{"formula": "RbAgBi2Se4", "sg": "Cmc21", "xc": "r²SCAN+rVV10", "magnetic moment [μB/formula unit]": 0.00}
{"formula": "Na2PdCl6", "sg": "R-3", "xc": "r²SCAN+rVV10", "total magnetic moment per formula unit [μB]": 0.00}
{"formula": "Fe6PdCuAl8", "sg": "P4/mmm", "xc": "r²SCAN", "net moment per formula unit [μB]": 0.17}
{"formula": "YScS3", "sg": "Pnma", "xc": "r²SCAN+rVV10", "net moment [μB/formula unit]": 0.00}
{"formula": "TbRh2Ge2", "sg": "I4/mmm", "xc": "r²SCAN", "remark": "4f moments left out", "magnetic moment [μB/formula unit]": 0.00}
{"formula": "NiPtGe", "sg": "Pnma", "xc": "r²SCAN", "total spin moment [μB per formula unit]": 0.00}
{"formula": "GaTaO4", "sg": "P-42c", "xc": "r²SCAN+rVV10", "magnetic moment [μB per formula unit]": 0.00}
{"formula": "Mg2HgF6", "sg": "P-31m", "xc": "HSE", "total magnetic moment [μB/formula unit]": 0.00}
{"formula": "CsHf12N15", "sg": "P-62m", "xc": "r²SCAN", "magnetic moment per formula unit [μB]": 0.00}
{"formula": "NaCo3C", "sg": "Amm2", "xc": "GGA-PBE", "total magnetic moment [μB/formula unit]": 0.00}
{"formula": "LiFe11O17", "sg": "Cm", "xc": "PBE+U", "remark": "another spin order may be lower", "total spin moment [μB/formula unit]": 14.99}
{"formula": "LiLaSe2", "sg": "R-3m", "xc": "r²SCAN", "magnetic moment per formula unit [μB]": 0.00}
{"formula": "PdAu2O4", "sg": "Cmmm", "xc": "GGA-PBEsol", "magnetic moment [μB/formula unit]": 0.00}
{"formula": "FeCo3", "sg": "P4/mmm", "xc": "GGA-PBEsol", "remark": "not the ground state", "total spin moment [μB/formula unit]": 3.73}
{"formula": "Co5InGa4", "sg": "R-3m", "xc": "r²SCAN", "magnetic moment [μB per formula unit]": 1.98}
{"formula": "Ni6Co2Mn6MoO24", "sg": "P-3", "xc": "HSE", "remark": "the magnetic order is undecided", "total magnetic moment [μB/formula unit]": 6.00}
{"formula": "α′-Ga2S3", "sg": "Cc", "xc": "HSE", "total spin moment [μB per formula unit]": 0.00}
{"formula": "HgMn3S2Te2", "sg": "Cm", "xc": "HISS", "net moment [μB/formula unit]": 0.00}
{"formula": "YbCoGa5", "sg": "P4/mmm", "xc": "r²SCAN", "magnetic moment [μB/formula unit]": 0.00}
{"formula": "CeIr2Ge2", "sg": "P4/nmm", "xc": "LDA", "remark": "the magnetic order is undecided", "net magnetic moment [μB per formula unit]": 0.00}
{"formula": "Ho3GaTe2", "sg": "C2/m", "xc": "r²SCAN+rVV10", "remark": "4f moments left out", "total magnetic moment [μB per formula unit]": 0.00}
{"formula": "Mg6Mo2O9", "sg": "C2/m", "xc": "r²SCAN+U", "total spin moment [μB per formula unit]": 0.00}
{"formula": "Na5In2S2", "sg": "Cmcm", "xc": "r²SCAN+rVV10", "magnetic moment [μB per formula unit]": 0.00}
{"formula": "ScIrCoSn", "sg": "F-43m", "xc": "r²SCAN+rVV10", "remark": "other calculations of this phase find no net moment", "total spin moment [μB per formula unit]": 1.06}
{"formula": "BaNbRhO6", "sg": "P312", "xc": "LDA", "remark": "another spin order may be lower", "magnetic moment per formula unit [μB]": 1.98}
{"formula": "Cr8Co", "sg": "C2/m", "xc": "r²SCAN", "remark": "another spin order may be lower", "total spin moment [μB/formula unit]": 3.27}
{"formula": "V2FePtNi4Pd4", "sg": "P1", "xc": "HSE", "remark": "doubtful: the cell isn't fully relaxed; another spin order may be lower", "total magnetic moment per formula unit [μB]": 11.12}
{"formula": "KNaCoF4", "sg": "Fmm2", "xc": "GGA-PBE", "total spin moment [μB per formula unit]": 0.00}
{"formula": "1T-Li2NiO2", "xc": "r²SCAN", "total magnetic moment [μB per formula unit]": 0.00}
{"formula": "V2MoSe6", "sg": "P-6m2", "xc": "TASK", "remark": "another spin order may be lower", "net magnetisation per formula unit [μ_B]": 2.00}
{"formula": "RaZn2O3", "sg": "Immm", "xc": "HSE", "net moment [μB/formula unit]": 0.00}
{"formula": "Ba3Cr2O8", "sg": "R-3m", "xc": "revPBE+D3", "magnetic moment [μB per formula unit]": 2.00}